Calculated properties

When Fd-3m La2Zr2O7(110) on Im-3m Mo(110) is calculated with r2SCAN+rVV10 (remark: this method missed its lab check), the total (electronic + ionic) dielectric constant of the film's bulk phase along the interface normal is 28.1 and the ion-clamped dielectric constant of the film's bulk crystal perpendicular to the film plane is 4.48.
When the LaOBr(001) [P4/nmm]/W(100) [Im-3m] interface is calculated with r2SCAN+rVV10 (remark: this method missed its lab check), the total (electronic + ionic) dielectric constant of the film's bulk phase along the interface normal is 11.1 and the ion-clamped dielectric constant of the film's bulk crystal perpendicular to the film plane is 4.27.
We ran r2SCAN+rVV10 on the Zr₃GeO₈(101) [I-42m]/WC(11-20) [P-6m2] interface (remark: this method missed its lab check) and found that its total (electronic + ionic) dielectric constant of the film's bulk phase along the interface normal is 24.4 and its ion-clamped dielectric constant of the film's bulk crystal perpendicular to the film plane is 4.86.
We ran r2SCAN+rVV10 on the BeO(10-10) [P6₃mc]/Pd(100) [Fm-3m] interface (remark: this method missed its lab check) and found that its total (electronic + ionic) dielectric constant of the film's bulk phase along the interface normal is 6.71 and its ion-clamped dielectric constant of the film's bulk crystal perpendicular to the film plane is 2.95.